First-principles data

r2SCAN predicts that SnO2 (Pbca, #61) has a unit cell volume (Z = 8) of 303.1 Å³.
PBEsol predicts that KRb3Cl4F4 (Amm2, #38) has a unit cell volume of 568.6 Å³ and a number of formula units Z of 2.